First-principles data

- Hg$_2$Zn$_3$Se$_5$ in Cm, gallium atom occupying a zinc lattice site (site 1 of 3), 1 out of 9: BEEF-vdW calculated energy gap between occupied and unoccupied states 0.000 eV
- Sn$_3$Ge$_5$SeTe$_7$ in P1, aluminum atom occupying a germanium lattice site (site 5 of 5), 1 out of 10: HSE06 calculated energy gap between occupied and unoccupied states 0.000 eV
- ilmenite-type ZnGeO3 in R-3, Na substituting for Ge, 1 in 8: PBE0 calculated energy gap between occupied and unoccupied states 2.746 eV, total spin moment m$_s$ of the cell 3 μ_B, largest local spin magnetic moment μ$_{spin}$ 0.494 μ_B
- Ga$_3$Al$_3$As$_4$Sb$_2$ in Pmm2, neutral gallium-on-antimony antisite defect (site 2 of 2), 24 atoms/cell: PBEsol calculated energy gap between occupied and unoccupied states 0.000 eV